Calculated properties

r²SCAN+U gives Mn3 O8 Zn2 (Pmn21) an a-axis hole mass mh,a of 3.1 m_e, an effective mass of holes in the c direction of 5.8 m_e and a b-axis hole mass mh,b of 18 m_e.
DFT-r2SCAN gives Au2 Br1 Cs3 (Immm) a b-axis hole mass mh,b of 0.82 m_e, an a-axis hole mass mh,a of 1.0 m_e and an effective mass of holes in the c direction of 16 m_e.